Computed values

- CrIr4Ru [C2/m, No. 12]: r2SCAN N(EF) with SOC 0.88 per eV per atom, cohesive energy including spin-orbit coupling 5.97 eV atom⁻¹